Simulation summary

Crystal & Space group & Method & E_exf per unit area [meV/Å^2] & E_exfol/atom [meV atom⁻¹] & Single-layer electronic density of states at the Fermi energy [per eV per atom] & Work function of the layer [eV] & Layer thickness z_max − z_min from atomic coordinates [Å] \\
\hline
Se3Sn2 & P-3m1, #164 & r2SCAN+rVV10 & 20.6 & 57 & 0.34 & 5.08 & 6.57 \\